With LDA, we obtain for Ir2EuSi2 [I4/mmm, #139] a Eu spin moment of 6.56 μB.